Simulation summary

YP₃O₉ (C222₁), T = 300 K | r2SCAN meta-GGA | isochoric volumetric heat capacity 2.06 MJ/(m³ K)
VS₂O₈ (C2/m), T = 300 K | r2SCAN+U+rVV10 | isochoric volumetric heat capacity 2.10 MJ/(m³ K)
TiSrBaO₄ (I4mm), T = 300 K | r2SCAN meta-GGA | isochoric volumetric heat capacity 2.39 MJ/(m³ K) | force from third-order IFCs as % of that from second-order IFCs at classical thermal displacements 13
ScRb₂Si₄O₁₀F (I4/m), T = 300 K | r2SCAN meta-GGA | isochoric volumetric heat capacity 1.92 MJ/(m³ K)
monoclinic BaCO₃, T = 300 K | r2SCAN meta-GGA | isochoric volumetric heat capacity 1.76 MJ/(m³ K)
ZnHgO₂ (R3̄m), T = 300 K | r2SCAN meta-GGA | isochoric volumetric heat capacity 2.59 MJ/(m³ K) | force from third-order IFCs as % of that from second-order IFCs at classical thermal displacements 19